Calculated properties

At the r²SCAN level, Ca3Si3O8(OH)2 [P-1] shows a κL along the highest-κ direction at 300 K (r2SCAN, BTE) of 4.07 W m⁻¹ K⁻¹.

According to perturbation theory (r2SCAN), CsYHf2Te6 [Cmc21] (temperature: 900, bands: hse06, carriers: holes, doping: 19) has an optical dielectric constant (AMSET input) of 7.5.

According to r²SCAN, AlC2Ta3 [P63/mmc] has a (1/ρ)(dρ/dT) at 300 K of 0.41 % per K, a 77 K resistivity of 3.6 uOhm cm, a ρ_wire (8 nm, 300 K, best of three axes) of 94 uOhm cm, a current-weighted carrier mean free path ℓ (300 K) of 32 nm, a transport relaxation time τtr (Drude model, 300 K) of 64 fs and an electronic contribution to the thermal conductivity at 300 K (Wiedemann–Franz law) of 28 W m⁻¹ K⁻¹.

At the r²SCAN level, CaGaIr2Si [P4/nmm] shows a shear modulus G of 58.7 GPa, a Young's modulus E of 156 GPa, a Poisson's ratio (μ) of 0.33, a mass density of 10.1 g/cc, a bulk modulus of 157 GPa and a universal anisotropy of 0.17.

According to r2SCAN + spin-orbit coupling, negative charge carriers (e⁻) in NaCl-type GaN (remark: The undoped crystal's own electrons and holes change the coefficient by 10 μV/K or more up to 10¹⁸ per cm³ at 900 K, and the second set's often at heavier doping and lower temperature too. Those values hang on the gap, and on giving electrons and holes the same relaxation time. r2SCAN usually makes a gap too narrow. HSE06 gives these bands a gap of 1.90 eV) has a peak thermoelectric power factor per relaxation time at 300 K of 6.8 ×10¹⁰ W/(m K² s), a peak thermoelectric power factor per relaxation time at 600 K of 19 ×10¹⁰ W/(m K² s) and a peak thermoelectric power factor per relaxation time at 900 K of 34 ×10¹⁰ W/(m K² s).

According to HSE06, HfSe4Ti [P2/m] has a theoretical Eg (direct) of 0.61 eV, a theoretical energy gap including spin-orbit interaction of 0.27 eV and a theoretical direct gap Eg,dir with spin-orbit coupling included of 0.42 eV.

At the r2SCAN+U level, O5V2Zr [Pmc21] shows a cell volume per atom of 10.2 A^3/atom.

At the r²SCAN level, AlMg4Pd [I422] shows an E_form of -0.30 eV/atom.

According to Boltzmann equation in PET-OMat, on a structure that the potential relaxed and DFT didn't, UMoO6 [P21/c] (temperature: 300) has an off-diagonal share of the lattice thermal conductivity at 300 K in an MLIP-based BTE calculation of 40.74 %, a 4-phonon scattering normalised by total scattering for heat-transporting modes at 300 K (phonon Boltzmann equation, MLFF) of 28.4 %, a phonon MFP at 50% of cumulative κL at 300 K from the Boltzmann transport equation with an MLIP of 3.3 nm, a lattice thermal conductivity along the a axis at 300 K from the Boltzmann transport equation with a machine learning interatomic potential of 1.12 W m⁻¹ K⁻¹, a lattice thermal conductivity κb at 300 K from BTE calculations with an ML potential of 0.57 W m⁻¹ K⁻¹ and a κL along c at 300 K (MLIP-BTE) of 0.97 W m⁻¹ K⁻¹.

At the r²SCAN level, Dy6Mn23 [Fm-3m] shows a μ_Dy (excl. 4f moments) of 0.13 μ_B.

At the r2SCAN with HSE06 band edges level, Li on Zn's site in Zn2TaN3 [Cmc21] (in equilibrium with the phases into which the crystal would decompose) (remark: further charges may be stable) shows a formation energy at the VBM for charge state +1 of 3.24 eV, a formation energy at the VBM for charge state 0 of 2.66 eV and a formation energy at the VBM for charge state -1 of 3.02 eV.

According to r²SCAN, C3S2Y6 [C2/m] has an E_form of -1.23 eV/atom.

At the AMSET without the carriers' screening of phonons (r2SCAN's bands fitted to HSE06's, with spin-orbit coupling) level, GeSnTe2 [P2/m] shows a Fröhlich scattering rate for electrons in the pristine material at 900 K of 71.3 per ps.

At the r²SCAN level, Fe4Co3 [R-3m] shows a bulk modulus B0 of 196 GPa.

According to PBEsol, the (10-10) surface plane of kotulskite (PdTe) [P63/mmc] (film 7.2 angstroms in thickness) has a γ_surf of 0.52 J/m².

At the r2SCAN with HSE06's shift level, non-crystalline (TiO2)0.503(HfO2)0.38(Nb2O5)0.117 (remark: a learned potential made the glass) shows a theoretical optical band gap (Tauc) of 4.215 eV and a refractive index n at λ = 633 nm of 2.264.